Computed values

Task: estimate the r2SCAN result for Hf2PTe (P63/mmc, #194).
Answer: field gradient Vzz (Hf) 1.79 ×10²¹ V/m², field gradient's asymmetry (Hf) 0.00, quadrupole coupling size (Hf) 146 MHz, highest NQR line (Hf) 31.3 MHz, field gradient Vzz (P) 0.33 ×10²¹ V/m² and field gradient's asymmetry (P) 0.00

Q: What does r2SCAN give for BaLaCuS3 (Cmcm, #63)?
A: The density is 4.786 g/cm³, the mean distance to the nearest neighbour is 2.580 Å, the lattice constant a is 4.147 Å, the lattice constant b is 13.50 Å, the lattice constant c is 10.81 Å and the mean distance from the La site to its 6 nearest neighbours is 2.872 Å.

Q: What does r2SCAN give for RbAgO (I4/mmm, #139) (T = 300 K)?
A: The frequency below which heat is carried (50%) is 32 cm-1 and the frequency below which heat is carried (90%) is 75 cm-1.

Q: What does r2SCAN+U give for NiCoSnF6 (P312, #149)?
A: The electrons per atom (filled shells, Ni 3d) is 8.1, the band centre from the valence band top (filled shells, Ni 3d) is -3.08 eV, the electrons per atom (filled shells, Co 3d) is 7.1, the band centre from the valence band top (filled shells, Co 3d) is -2.69 eV, the electrons per atom (filled shells, Sn 5s) is 1.9 and the band centre from the valence band top (filled shells, Sn 5s) is -3.37 eV.

Q: What does rMS-RPBEl give for Sr3In11 (C2/m)?
A: The density of states within about 0.4 eV of the Fermi level is 0.372 states/eV per atom.

Q: What does r2SCAN, against HSE06's band edges give for a cobalt interstitial in CuHg2BSe4 (I-4, #82)?
A: The defect's deepest level, from the nearer band edge is 0.32 eV.

Task: estimate the r2SCAN+rVV10 result for the (111) surface of Cs6Ta5ReOCl4F30 (P1, #1) (remark: perhaps lowered by a distortion).
Answer: surface energy 0.20 J/m²

Task: estimate the r2SCAN result for CdAl2SeTe3 (P1, #1) (under uniaxial strain of +3% in the [010] direction).
Answer: static permittivity 9.5

Q: What does r2SCAN give for BaHo2PdO5 (P4/mbm, #127)?
A: The bulk modulus is 153 GPa.

Task: estimate the DD-RSH-CAM with spin-orbit coupling result for FrAu (Fm-3m, #225).
Answer: calculated excess of the least direct gap over the band gap by DD-RSH-CAM 0.00 eV

Q: What does PBEsol give for Co2Au3In2Bi (Pmm2) (at 4 GPa)?
A: The net moment is 0.35 μB per atom.

Task: estimate the r2SCAN result for Mo2TeS3 (P3m1, #156).
Answer: band edge's slope at 300 K (conduction edge at a fixed lattice) -0.13 meV/K, band edge's zero point shift (conduction edge at a fixed lattice) -25 meV and band edge's shift at 300 K (conduction edge at a fixed lattice) -51 meV

Q: What does HSE06 give for the (100) surface of NaCaClBr2 (Cmcm, #63) (thickness t = 4.1 Å)?
A: The surface electron affinity is 2.47 eV.

Task: estimate the r2SCAN+U result for K3Mo(PO4)2 (P-3m1).
Answer: Curie Weiss temperature -75 K

Task: estimate the r2SCAN+rVV10 result for cubic TiN(100)/tetragonal MgSiAs2(001).
Answer: shortest distance across 2.29 Å and interface dipole -2.59 eV

Q: What does r2SCAN+U give for FeSc(AsO4)2 (I-4m2, #119)?
A: The Neel temperature is 42 K, the mean field temperature is 77 K, the Curie Weiss temperature is -72 K, the magnon bandwidth is 8.1 meV, the fastest magnon speed is 5.5 km/s and the slowest magnon speed is 0.94 km/s.

Q: What does r2SCAN give for Sc2TaIr9 (P4/mmm, #123)?
A: The colour CIELAB (L*) is 78, the colour CIELAB (a*) is 5, the colour CIELAB (b*) is -2 and the colour CIELAB (C*) is 5.

Q: What does r2SCAN give for CaY2S3 (P-3m1, #164)?
A: The daylight through a 10 nm film is 74 %, the width of hyperbolic range is 0.68 eV and the mean interband ε2 from 800 to 2500 nm is 13.

Q: What does r2SCAN+rVV10 give for Ba6RhN2 (C2/m, #12)?
A: The layer net moment is 1.37 μB per formula unit, the layer thickness between outermost nuclei is 3.18 Å, the layer spacing in the crystal is 7.53 Å and the shortest contact between layers is 4.97 Å.

Q: What does r2SCAN give for NbMoB (Cmcm)?
A: The electrons per atom (filled shells, Nb 4d) is 4.1, the band centre from the Fermi level (filled shells, Nb 4d) is -3.10 eV, the electrons per atom (filled shells, Mo 4d) is 5.1, the band centre from the Fermi level (filled shells, Mo 4d) is -2.60 eV, the electrons per atom (filled shells, B 2p) is 2.5 and the band centre from the Fermi level (filled shells, B 2p) is -4.39 eV.

Q: What does r2SCAN+rVV10 give for non-crystalline Ge0.27As0.19Te0.54 (remark: a learned potential made the glass)?
A: The mean Born charge (As) is 0.52 e, the mean Born charge (Ge) is 2.01 e and the mean Born charge (Te) is -1.16 e.

Q: What does PBEsol give for Sn2GeSi5 (P3m1, #156) (ε_biax = +1.6% in the (0001) plane)?
A: The lowest optical phonon at the zone centre (negative if imaginary) is 45.15 cm⁻¹.

Task: estimate the r2SCAN result for HfNi5Pt6 (Cmmm).
Answer: states at the Fermi level 0.86 per eV per atom

Task: estimate the HSE06 result for the (110) surface of normal spinel MgGa2O4 (top layer half a plane of Ga, then O, from the bulk band edges).
Answer: surface electron affinity 2.60 eV

Task: estimate the r2SCAN+rVV10 result for δ-Ni2Si(001)/tetragonal CuBSe2(110) (remark: this method failed a lab check: work of separation).
Answer: work of separation 1.55 J/m²

Q: What does r2SCAN give for rhombohedral K2Sn2O3?
A: The bulk modulus is 33 GPa.

Q: What does r2SCAN+rVV10 give for amorphous Zr47Al29Ta24 oxide (remark: a learned potential made the glass)?
A: The density is 5.75 g/cm³.

Q: What does r2SCAN give for Ga2RuO6 (P321)?
A: The largest atomic moment is 0.96 μB, the magnetisation is 0.02 T, the size of the spin polarisation at Fermi level is 23 % and the lead of parallel spins over the best other order is -24 meV per magnetic atom.

Task: estimate the r2SCAN result for Hf2ZrPd4Sb4 (I-42m).
Answer: electron mass (in the ab plane) 1.0 m_e and electron mass (along c) 0.68 m_e

Q: What does r2SCAN give for Cu2SiSe2S (Cmc21, #36) (T = 300 K)?
A: The frequency below which heat is carried (50%) is 29 cm-1 and the frequency below which heat is carried (90%) is 58 cm-1.

Q: What does PET-OMAD-S (machine-learned potential) give for the (010) surface of BaHOCl (Pnma, #62) (thickness t = 11.9 Å)?
A: The surface energy is 0.26 J/m².

Q: What does r2SCAN give for CaIrZnSn (C2/m, #12)?
A: The permittivity at 633 nm (ε1) is -5.3 and the permittivity at 633 nm (ε2) is 11.